r²SCAN + spin-orbit coupling predicts that holes in MgHfN2 [Pnma] has a Seebeck coefficient at 600 K (doping 1e+18 per cm³) of 529 μV/K, a Seebeck coefficient at 600 K (doping 1e+19 per cm³) of 333 μV/K, a Seebeck coefficient at 600 K (doping 1e+20 per cm³) of 153 μV/K and a Seebeck coefficient at 600 K (doping 1e+21 per cm³) of 52 μV/K.
r²SCAN predicts that Y₆Au₅ [Immm, #71] has an absorption of a small sphere in water (400 to 700 nm) of 36 μm²/μm³ and an absorption of a small sphere in water (700 to 1350 nm) of 5.6 μm²/μm³.